Calculated properties

Ta1 Ti1 Zn1 (space group Cmme) by r2SCAN meta-GGA -> average Bader charge of Ti 0.87 e, average Bader charge of Ta -0.39 e, average Bader charge of Zn -0.47 e
Ba1 Ge1 Mg1 S4 (space group Fdd2) by r²SCAN+rVV10 -> average Bader charge of Ba 1.54 e, average Bader charge of Mg 1.68 e, average Bader charge of Ge 1.44 e, average Bader charge of S -1.16 e
Co1 Ir1 (space group Pmmn) by r2SCAN meta-GGA -> average Bader charge of Co 0.38 e, average Bader charge of Ir -0.38 e
orthorhombic cesium lead bromide (space group Pnma) by r²SCAN+rVV10 -> average Bader charge of Cs 0.84 e, average Bader charge of Pb 1.18 e, average Bader charge of Br -0.68 e
C10H12CuN8S2 (space group P2_1/c) by r²SCAN+rVV10 -> average Bader charge of Cu 1.18 e, average Bader charge of C 0.61 e, average Bader charge of N -1.08 e, average Bader charge of H 0.09 e, average Bader charge of S 0.20 e
ordered Hf2CoAs0.5P0.5 (space group Pm) by r2SCAN meta-GGA -> average Bader charge of Hf 1.53 e, average Bader charge of Co -1.48 e, average Bader charge of As -1.52 e, average Bader charge of P -1.65 e
Co1 Ga3 Sc3 (space group C2/m) by r2SCAN meta-GGA -> average Bader charge of Sc 1.53 e, average Bader charge of Co -0.86 e, average Bader charge of Ga -1.24 e
Ce1 I8 Rb1 Tl2 (space group P-1) by r²SCAN+rVV10 -> average Bader charge of Rb 0.87 e, average Bader charge of Tl 0.63 e, average Bader charge of Ce 1.85 e, average Bader charge of I -0.50 e
Na1 Pa1 S3 (space group R-3) by r²SCAN+rVV10 -> average Bader charge of Na 0.87 e, average Bader charge of Pa 2.36 e, average Bader charge of S -1.08 e
Ca2 Ir1 Rh1 Si2 (space group Ibam) by r2SCAN meta-GGA -> average Bader charge of Ca 1.33 e, average Bader charge of Rh -0.96 e, average Bader charge of Ir -1.65 e, average Bader charge of Si -0.02 e
Ag2 Pd9 Y1 (space group P4/mmm) by r2SCAN meta-GGA -> average Bader charge of Y 1.74 e, average Bader charge of Pd -0.23 e, average Bader charge of Ag 0.17 e
C11H16O3 (space group C222_1) by r²SCAN+rVV10 -> average Bader charge of C 0.29 e, average Bader charge of H 0.02 e, average Bader charge of O -1.16 e
O1 Pt2 Sc6 (space group P2_1/c) by r2SCAN meta-GGA -> average Bader charge of Sc 1.35 e, average Bader charge of Pt -3.26 e, average Bader charge of O -1.56 e
Al4 Cu1 Ga3 La2 (space group P-4m2) by r2SCAN meta-GGA -> average Bader charge of La 1.40 e, average Bader charge of Cu -1.25 e, average Bader charge of Ga -1.88 e, average Bader charge of Al 1.03 e
Mg3Zn2Sn (space group P4/mmm) by r2SCAN meta-GGA -> average Bader charge of Mg 1.53 e, average Bader charge of Zn -1.65 e, average Bader charge of Sn -1.28 e
Mg1 Mn1 O2 (space group Fd-3m) by r²SCAN+U -> average Bader charge of Mg 1.75 e, average Bader charge of Mn 1.47 e, average Bader charge of O -1.61 e